Calculated properties

orthorhombic Sr2WO4 in No. 69 by MACE-MPA-0 (machine-learned potential) → cell volume (Z = 4) 415.7 Å³, volume per atom 14.85 Å³
rhombohedral ScSb2FeO6 in No. 160 by DFT (PBEsol) → unit-cell volume (hexagonal axes) 413.5 Å³, number of formula units Z 3
orthorhombic Ba2Se2S in No. 36 by DFT (r2SCAN) → unit cell volume 641.5 Å³, number of atoms in the cell 20
monoclinic HfZrSe2Te2 in No. 6 by PBE+D3(BJ) → unit cell volume 159.0 Å³, number of formula units Z 1
monoclinic Sc4CuAu3Ga4 in No. 6 by PET-MAD-S 1.6 (machine-learned potential) → unit cell volume 213.6 Å³, number of formula units Z 1
cubic Sr2SnTiO6 in No. 225 by DFT (PBEsol) → cell volume V (40 atoms) 503.1 Å³, volume per atom 12.58 Å³
triclinic AuGeSe3 in No. 2 by r2SCAN+rVV10 → volume of the conventional unit cell (10 atoms) 264.8 Å³
orthorhombic Ba4SrZr5O15 in No. 65 by DFT (r2SCAN) → unit-cell volume (50 atoms) 737.5 Å³
hexagonal Th2SiC in No. 194 by DFT (r2SCAN) → unit cell volume (Z = 2) 186.1 Å³
monoclinic Pb3SnTe4 in No. 12 by DFT (r2SCAN) → cell volume V (Z = 2) 548.1 Å³, volume per atom 34.25 Å³
monoclinic KZrSe2F in No. 11 by SevenNet-l3i5+D3(BJ) (machine-learned potential) → cell volume V 248.4 Å³, number of formula units Z 2, volume per atom 24.84 Å³
cubic TaCoCuGa in No. 216 by DFT (r2SCAN) → unit-cell volume 211.2 Å³, number of formula units Z 4
TlSe-type InGaSe2 in No. 140 by r2SCAN+rVV10 → unit-cell volume 404.5 Å³, number of formula units Z 4
orthorhombic Cr2B3 in No. 63 by DFT (PBEsol) → cell volume 153.0 Å³, number of atoms in the cell 20
monoclinic C14H10N2 in No. 14 by rVV10 → unit-cell volume (Z = 2) 469.0 Å³
Pb2SSe in C2/m by DFT-LDA → unit-cell volume 412.0 Å³, number of atoms in the cell 16
tetragonal RhNi2Al3 in No. 123 by r2SCAN-L → volume of the conventional unit cell 74.10 Å³, number of formula units Z 1, volume per atom 12.35 Å³
InAlPSb in Pm by revTPSS → unit cell volume 217.9 Å³, number of atoms in the cell 8
cubic AgIn2 in No. 225 by DFT (r2SCAN) → unit-cell volume 289.2 Å³, number of formula units Z 4
rhombohedral Li2Pd2Sn in No. 160 by DFT (r2SCAN) → volume of the unit cell (hexagonal axes, Z = 3) 226.3 Å³
K2MgSn in Cmcm by DFT (r2SCAN) → conventional cell volume (Z = 4) 598.6 Å³
rhombohedral GaAl6P7 in No. 160 by GFN1-xTB (tight binding) → unit cell volume (hexagonal axes) 906.6 Å³, number of atoms in the cell 42
Ruddlesden-Popper Ba2ZrO4 in I4/mmm by r2SCAN0 → volume of the conventional unit cell (Z = 2) 233.9 Å³
tetragonal MoCu5 in No. 123 by MACE-MPA-0 (machine-learned potential) → unit cell volume 76.01 Å³, number of atoms in the cell 6, volume per atom 12.67 Å³
orthorhombic Cs2LiHSe in No. 38 by r2SCAN+rVV10 → volume of the conventional unit cell (10 atoms) 317.2 Å³
Na2PtH4 in I4/mmm by DFT (r2SCAN) → unit-cell volume (14 atoms) 179.8 Å³
tetragonal Nb4ZnSi in No. 124 by DFT (r2SCAN) → unit cell volume 197.9 Å³, number of formula units Z 2, volume per atom 16.49 Å³
orthorhombic La3AsTe2 in No. 71 by r2SCAN+rVV10 → unit-cell volume 387.2 Å³, number of atoms in the cell 12
orthorhombic Ca3MgAsSe2Cl in No. 71 by PET-OMAD-S (machine-learned potential) → unit-cell volume (Z = 2) 383.5 Å³, volume per atom 23.97 Å³
chalcopyrite cadmium tin phosphide in No. 122 by DFT (PBE) → conventional cell volume 418.9 Å³, number of atoms in the cell 16, volume per atom 26.18 Å³
hexagonal WCu2 in No. 191 by rSCAN → cell volume 38.67 Å³, number of atoms in the cell 3
Cu2ZnSiS4 in Pmn21 by DFT (PBEsol) → unit-cell volume 280.6 Å³, number of atoms in the cell 16, volume per atom 17.54 Å³